Computed values

At the DFT-HSE06 level, a vacancy of Hf next to a vacancy of O in HfO2 [Pca21] (remark: v_Hf–v_O(-4) may not be converged; v_Hf(-4) may not be converged; v_Hf can rearrange into a lower defect) shows a binding energy (positive if they attract) (v_Hf(-4) + v_O(0) → v_Hf–v_O(-4)) of 0.22 eV. At the DFT-HSE06 level, the S–Sn complex (S_O–Sn_Ga) in β-gallium(III) oxide shows a binding energy (positive if they attract) (Fermi level at mid-gap) of -0.18 eV, a binding energy (positive if they attract) (Fermi level at the conduction band's bottom) of -0.18 eV and a binding energy (positive if they attract) (between neutral defects) of -0.18 eV. According to DFT-r2SCAN, vanadium (V, which isn't a vacancy) on Si's site next to a vacancy of Si in 4H-SiC [P63mc] (remark: V_Si–v_Si can rearrange into a lower defect; v_Si can rearrange into a lower defect) has a binding energy (positive if they attract) (V_Si(0) + v_Si(-1) → V_Si–v_Si(-1)) of 0.94 eV, a binding energy (positive if they attract) (V_Si(-1) + v_Si(-1) → V_Si–v_Si(-2)) of 0.76 eV and a binding energy (positive if they attract) (V_Si(-1) + v_Si(-2) → V_Si–v_Si(-3)) of 0.41 eV. At the DFT-HSE06 level, F on S's site next to Se on S's site in 2H-MoS2 [P63/mmc] (remark: F_S–Se_S(-1) has its parts in two layers) shows a binding energy (positive if they attract) (Fermi level at the conduction band's bottom) of 0.04 eV. At the DFT-HSE06 level, the P–vacancy complex (P_Te–v_Te) in sphalerite-type cadmium telluride (remark: the host may rearrange around P_Te–v_Te(-1)) shows a binding energy (positive if they attract) (P_Te(-1) + v_Te(0) → P_Te–v_Te(-1)) of 0.19 eV. According to DFT-r2SCAN, O on F's site next to a vacancy of F in CaF2 [Fm-3m] (remark: the host may rearrange around O_F–v_F(+2); the host may rearrange around O_F(+1)) has a binding energy (positive if they attract) (O_F(+1) + v_F(+1) → O_F–v_F(+2)) of -0.39 eV. At the DFT-HSE06 level, the Al–Si complex (Al_In–Si_In) in c-indium(III) oxide (remark: the host may rearrange around Al_In–Si_In(+3)) shows a binding energy (positive if they attract) (Al_In(+1) + Si_In(+1) + h⁺ → Al_In–Si_In(+3)) of 0.63 eV. At the DFT-HSE06 level, the As–Te complex (As_Ga–Te_As) in zinc-blende gallium(III) arsenide shows a binding energy (positive if they attract) (Fermi level at the valence band's top) of -0.86 eV, a binding energy (positive if they attract) (Fermi level at mid-gap) of 0.30 eV, a binding energy (positive if they attract) (Fermi level at the conduction band's bottom) of 0.49 eV and a binding energy (positive if they attract) (between neutral defects) of 0.49 eV.